First-principles data

Ag2Ga2Te3S (space group C2), (11-1) surface, ending in GaTe over Te, from the bulk band edges | HSE06 | surface ionization energy 5.62 eV
BeCd$_{2}$SeTe$_{2}$(100) slab (space group I$\bar{4}$m2, tetragonal), 4.2 Å thick | HSE06 | surface ionization energy 5.64 eV
HfTeO5 (space group C2/c), (110) surface, ending in O over O and 2 Te, from the bulk band edges | r²SCAN | surface ionization energy 8.33 eV
paraelectric hexagonal yttrium manganite(10$\bar{1}$1) slab (space group P6$_{3}$/mmc, hexagonal), top layer a half-occupied layer of Y, then 2 O, from the bulk band edges | r²SCAN+U | surface ionization energy 3.96 eV